DFT results

When GaZnNS (No. 26) is calculated with vdW-DF-cx, the volume of the unit cell is 123.1 Å³ and the number of formula units Z is 2.

We ran r²SCAN+rVV10 on Pb6Te5I2 (No. 12) and found that its cell volume is 952.4 Å³ and its number of formula units Z is 2.

When Na2SnBr4 (Cmmm) is calculated with LDA, the cell volume V is 392.8 Å³ and the number of formula units Z is 2.

When VAlNaO4 (No. 82) is calculated with HSE06, the volume of the conventional unit cell (Z = 2) is 205.2 Å³.

We ran PET-OMAD-S+D3(BJ) (machine-learned potential) on Sn2Zn3MgSi2N8 (No. 5) and found that its unit cell volume is 372.0 Å³ and its number of atoms in the cell is 32.

When RbCuZrTe3 (Cmcm) is calculated with r²SCAN+rVV10, the unit cell volume (24 atoms) is 728.6 Å³.

When PdMgCsF5 (No. 74) is calculated with r²SCAN+rVV10, the unit cell volume (32 atoms) is 502.4 Å³.

We ran N12 on PdMn3C (No. 221) (remark: not the ground state) and found that its unit-cell volume is 57.15 Å³, its number of atoms in the cell is 5 and its volume per atom is 11.43 Å³.

When ordered ZnS0.75Se0.25 (No. 6) is calculated with PBEsol, the volume of the unit cell is 159.9 Å³ and the number of atoms in the cell is 8.

We ran r²SCAN on Ga2Ca3O6 (No. 14) and found that its volume of the conventional unit cell (22 atoms) is 333.1 Å³.

We ran HSE06 on Os2Si3 (P-4c2) and found that its conventional cell volume (Z = 4) is 277.2 Å³.

When Zn2HgCdSe4 (No. 6) is calculated with HSE06, the unit cell volume is 208.0 Å³ and the number of formula units Z is 1.

When NiCo3Nb4 (No. 38) is calculated with PBEsol, the unit-cell volume (16 atoms) is 220.8 Å³.

When RhZr2 (I4/mcm) is calculated with MS-B86bl, the volume of the unit cell (Z = 4) is 238.3 Å³.

When Hf3C (Immm) is calculated with HSE06, the unit cell volume (Z = 2) is 147.2 Å³.

We ran r²SCAN on GaPt3B (No. 155) and found that its cell volume V (hexagonal axes, 30 atoms) is 439.8 Å³.

We ran optPBE-vdW on AlAgTeSe (No. 24) and found that its unit cell volume (Z = 4) is 456.3 Å³.

We ran PBE+U on Li2FeGe2O6 (Fdd2) and found that its volume of the unit cell is 1136 Å³ and its number of atoms in the cell is 88.

We ran r²SCAN+U on LaCrTiO6 (P-31c) and found that its unit cell volume (18 atoms) is 227.3 Å³.

We ran r²SCAN+rVV10 on TiAg2BaSe3S (No. 1) and found that its unit-cell volume is 208.1 Å³ and its number of atoms in the cell is 8.

We ran r²SCAN+D4 on SbBrCl2 (No. 62) and found that its volume of the unit cell (16 atoms) is 495.0 Å³.

When MgInGaTe2Se2 (R3m) is calculated with r²SCAN+rVV10, the cell volume (hexagonal axes) is 611.9 Å³ and the number of formula units Z is 3.

We ran PBE+D3(BJ) on BiTe (R-3m) and found that its unit cell volume (hexagonal axes) is 192.0 Å³ and its number of atoms in the cell is 6.

We ran PET-OMAD-S+D3(BJ) (machine-learned potential) on tetragonal LaVO4 (I41/amd) and found that its cell volume V (24 atoms) is 360.3 Å³.